First-principles data

Q: What does OFR2 give for AuGaZr₂ (Pmmm)?
A: The enthalpy of formation is -0.54 eV atom⁻¹.

Q: What does TPSS give for AlCl₆Cs₂K (Fm-3m)?
A: The enthalpy of formation is -1.90 eV atom⁻¹.

Q: What does HSEsol give for Cu₁₂Nb₃TaTe₁₆ (I-43m)?
A: The enthalpy of formation is -0.39 eV atom⁻¹.

Task: estimate the DFT-LDA result for KSTl (Pnma) (remark: doubtful: it includes the strain energy of another functional's geometry).
Answer: enthalpy of formation -0.88 eV atom⁻¹

Task: estimate the r²SCAN result for Ba₄GeSb (Pnma).
Answer: enthalpy of formation -0.84 eV atom⁻¹

Task: estimate the GGA-PBEsol result for Ga₆MnZn₆ (C2/m).
Answer: enthalpy of formation 0.01 eV atom⁻¹

Task: estimate the r²SCAN result for Gd₂O₇TaY (Cmcm).
Answer: enthalpy of formation -3.64 eV atom⁻¹

Task: estimate the r²SCAN result for CoIr₆V (P4/mmm).
Answer: enthalpy of formation -0.25 eV atom⁻¹

Task: estimate the r²SCAN result for FeGaSc (C2/m).
Answer: enthalpy of formation -0.32 eV atom⁻¹

Q: What does r²SCAN give for Al₂AsAu₅Sr (Pmm2)?
A: The enthalpy of formation is -0.51 eV atom⁻¹.

Task: estimate the r²SCAN result for Am8Sb3O8 (C2/m).
Answer: enthalpy of formation -2.58 eV atom⁻¹

Task: estimate the HSE result for AgAl₂BaSi (I4mm).
Answer: enthalpy of formation -0.32 eV atom⁻¹

Q: What does MACE-MPA-0 (machine-learned potential) give for C₂GaTa₂Zr (P6₃mc)?
A: The enthalpy of formation is -0.66 eV atom⁻¹.

Task: estimate the r²SCAN result for Cu₂Ge₄TiZr (P4mm).
Answer: enthalpy of formation -0.42 eV atom⁻¹

Q: What does HSE give for Al₅As₄In₂Sb₃ (R3m)?
A: The enthalpy of formation is -0.38 eV atom⁻¹.

Task: estimate the HSE06+D3(BJ) result for Hf2TaSe6 (C2/m) (remark: doubtful: it includes the strain energy of another functional's geometry).
Answer: enthalpy of formation -1.26 eV atom⁻¹

Task: estimate the r²SCAN result for Sr2Pd3Al4Si (P-4m2).
Answer: enthalpy of formation -0.65 eV atom⁻¹

Q: What does PET-OMAD-S (machine-learned potential) give for PtPd4Cu3 (Pmmm)?
A: The enthalpy of formation is -0.08 eV atom⁻¹.

Q: What does MACE-MPA-0 (machine-learned potential) give for AcBiCs₂Te₄ (P2/m)?
A: The enthalpy of formation is -1.08 eV atom⁻¹.

Q: What does r2SCAN+U give for BiCoO₅Zn (P2₁/c)?
A: The enthalpy of formation is -1.14 eV atom⁻¹.

Task: estimate the r2SCAN+U result for K2MoF5 (C2/c).
Answer: enthalpy of formation -2.97 eV atom⁻¹

Task: estimate the r2SCAN+rVV10 result for S₄TcV (Pbcm).
Answer: enthalpy of formation -0.96 eV atom⁻¹

Task: estimate the r²SCAN result for Au₂Mg₃Pd₃ (Pmmm).
Answer: enthalpy of formation -0.62 eV atom⁻¹

Task: estimate the r²SCAN result for Ba4Sb2Sn2AsP (Pm) (1 + 1 superlattice).
Answer: enthalpy of formation -0.99 eV atom⁻¹

Q: What does r²SCAN give for La₂N₂Pt (I4/mmm)?
A: The enthalpy of formation is -1.44 eV atom⁻¹.

Task: estimate the r2SCAN+rVV10 result for CeCs₃Pm₂S₆ (C2/m).
Answer: enthalpy of formation -2.14 eV atom⁻¹

Q: What does r²SCAN give for FeRh₄Ti₃ (C2/m)?
A: The enthalpy of formation is -0.71 eV atom⁻¹.

Task: estimate the r²SCAN result for AsCa₂O₁₂W₂Y (I4₁/a).
Answer: enthalpy of formation -2.79 eV atom⁻¹

Q: What does HSE06+D3 give for gallium antimonide?
A: The enthalpy of formation is -0.19 eV atom⁻¹.
Experiment gives GaSb (F-43m) a formation enthalpy of -41.8 kJ/mol (298 K).

Task: estimate the r2SCAN+SOC result for MoRu₂Ti (Cmcm) (remark: doubtful: it includes the strain energy of another functional's geometry).
Answer: enthalpy of formation -0.32 eV atom⁻¹

Q: What does r2SCAN+U give for Cl₆Cu₂Mn (P2₁/c)?
A: The enthalpy of formation is -0.97 eV atom⁻¹.

Q: What does vdW-DF3-opt1 give for Cd₃Se₄Te₄Zn₅ (R3m) (remark: doubtful: it includes the strain energy of another functional's geometry)?
A: The enthalpy of formation is -0.45 eV atom⁻¹.